First-principles data

Compound, Symmetry, Functional, Wavelength (dip in reflectance) [nm], Reflectance (dip in reflectance) [%]
TaV2Mo2, R-3m, r2SCAN meta-GGA, 410, 54